Calculations on InRhEr (P-62m) with r²SCAN yield an energy above the ground-state hull of 7 meV atom⁻¹, a D(EF) of 0.57 per eV per atom, an unrenormalized Sommerfeld coefficient γ0 of 4.02 mJ/(mol K²) and a mass density of 10.35 g/cc.

With r²SCAN, we obtain for GaZr4Sb (P4/mcc) an energy above the ground-state hull of 81 meV atom⁻¹, an atomization energy per atom of 5.30 eV/atom, a D(EF) of 0.51 per eV per atom, an unrenormalized Sommerfeld coefficient γ0 of 7.20 mJ/(mol K²), a mass density of 7.14 g/cc and a formation energy with SOC of -0.604 eV/atom.

With PBEsol+DMFT, we obtain for the (010) CuNi3 surface (C2/m) (film 3.7 angstroms in thickness) a coefficient of the T-linear term in the electronic heat capacity of 119.68 mJ/(mol K²).

With r²SCAN, we obtain for EuKSiS4 (P21/m) an energy above the ground-state hull of 11 meV atom⁻¹, an atomization energy per atom of 4.26 eV/atom, a D(EF) of 0.63 per eV per atom, an unrenormalized Sommerfeld coefficient γ0 of 10.43 mJ/(mol K²) and a mass density of 3.26 g/cc. When EuKSiS4 (monoclinic) is measured, the density is 3.345 g/cm³ (170 K, calculated from X-ray cell, X-ray diffraction).

Calculations on GeNb3Te6 (Pnma) with r2SCAN+rVV10 yield an energy above the ground-state hull of 0.0 meV atom⁻¹, an atomization energy per atom of 4.49 eV/atom, a D(EF) of 0.32 per eV per atom, an unrenormalized Sommerfeld coefficient γ0 of 7.6 mJ/(mol K²), a mass density of 6.96 g/cc and a formation energy with SOC of -0.544 eV/atom.

With r²SCAN, we obtain for RuNiLaSi2 (I-4m2) an energy above the ground-state hull of 36 meV atom⁻¹, an atomization energy per atom of 5.67 eV/atom, a D(EF) of 0.45 per eV per atom, an unrenormalized Sommerfeld coefficient γ0 of 5.25 mJ/(mol K²) and a mass density of 6.91 g/cc.

With harmonic phonons (r2SCAN, with PBEsol+U's Born charges), we obtain for Ni2TiO4 (Fd-3m) a r2SCAN first phonon gap ω_top/ω_bottom (no gap = 1) of 1.26, a ZPVE (r²SCAN) of 67.8 meV atom⁻¹, a r2SCAN vibrational entropy at 298 K of 121.8 J/(mol K) and a harmonic vibrational heat capacity at 298 K calculated with r2SCAN of 133.7 J/(mol K).

Calculations on RuCo2GeSi2 (P4mm) with PBEsol+DMFT yield a coefficient of the T-linear term in the electronic heat capacity of 15.282 mJ/(mol K²).

Calculations on the (001) Ni5Co surface (P2/m) (film 6.0 angstroms in thickness) with PBEsol+DMFT yield a coefficient of the T-linear term in the electronic heat capacity of 195.24 mJ/(mol K²).

With r²SCAN, we obtain for Ti2CrSe4 (C2/m) an energy above the ground-state hull of 0.0 meV atom⁻¹, an atomization energy per atom of 4.47 eV/atom, a D(EF) of 0.24 per eV per atom, an unrenormalized Sommerfeld coefficient γ0 of 3.99 mJ/(mol K²) and a mass density of 5.41 g/cc.

With PBEsol+DMFT, we obtain for NiFe2B2 (P2/m) a coefficient of the T-linear term in the electronic heat capacity of 47.755 mJ/(mol K²).

With PBEsol+DMFT, we obtain for Ta6FeP2 (P-62m) (+1.12% shear strain between [1-100] and [11-20]) a coefficient of the T-linear term in the electronic heat capacity of 17.964 mJ/(mol K²).